Calculated properties

La2MnCoSiGe in Pmm2, 1/1 superlattice by GGA-PBEsol -> largest spin moment on one atom 0.607 μB
PtNiCu intermetallic in P3m1 by r2SCAN+rVV10 -> largest spin moment on one atom 0.827 μB